DFT results

Within HSE06, lead zinc selenide (Pb3Zn4Se7) in Cm is found to have a cell volume of 811.7 Å³ and a number of atoms in the cell of 28.
potassium lanthanum titanium oxide (KLaTi2O6) in Amm2 was studied in PBE, where its cell volume (20 atoms) equals 246.2 Å³.
Within r2SCAN, Pb2HgS2Te in P3m1 is found to have a unit cell volume of 187.9 Å³ and a number of atoms in the cell of 6.
Within PBE, barium tin sulfide (BaSnS3) in Imma is found to have a volume of the unit cell of 521.7 Å³ and a number of atoms in the cell of 20.
Within PBE, BaZn(SeO3)2 in P-1 is found to have a cell volume V of 450.6 Å³, a number of atoms in the cell of 20 and a volume per atom of 22.53 Å³.
Within HISS, Mo2As3 in C2/m is found to have a conventional cell volume of 338.5 Å³ and a number of atoms in the cell of 20.
PtAg in Pmmn was studied in PET-OMAD-S (machine-learned potential), where its unit-cell volume (4 atoms) equals 63.05 Å³.
Within LDA, SrNaN in I4mm is found to have a unit cell volume of 98.46 Å³ and a number of formula units Z of 2.
Within PET-OMat-S (machine-learned potential), gold lead antimonide (AuPbSb) in F-43m is found to have a volume of the conventional unit cell of 336.5 Å³ and a number of atoms in the cell of 12.
Within r2SCAN, RhAg8 intermetallic in I4/mmm is found to have a conventional cell volume (Z = 2) of 303.4 Å³ and a volume per atom of 16.86 Å³.
SrCoO6Br in P312 was studied in LDA+U, where its cell volume (Z = 1) equals 107.4 Å³.
Within LDA, As3InS3Se3 in R3m is found to have a conventional cell volume (hexagonal axes) of 627.8 Å³ and a number of atoms in the cell of 30.
Within MACE-MPA-0 (machine-learned potential), TiVPt6 intermetallic in P4/mmm is found to have a cell volume of 121.9 Å³ and a number of atoms in the cell of 8.
LaCuOSe in P4/nmm was studied in LDA, where its conventional cell volume (Z = 2) equals 135.2 Å³ and its volume per atom equals 16.90 Å³.
platinum sulfide (PtS) in P63/mmc was studied in PET-OMat-S (machine-learned potential), where its volume of the unit cell equals 67.56 Å³ and its number of atoms in the cell equals 4.
Within revPBE, SrZrO3 in Pnma is found to have a volume of the conventional unit cell of 287.8 Å³ and a number of formula units Z of 4.